Simulation summary

| Formula | Space group | Functional | Result |
|---|---|---|---|
| CuAg2AsS4 | #5 | DFT (r2SCAN) | volume of the unit cell (16 atoms) 334.9 Å³; volume per atom 20.93 Å³ |
| Au2RuO5 | #1 | DFT (r2SCAN) | volume of the unit cell (8 atoms) 160.5 Å³; volume per atom 20.06 Å³ |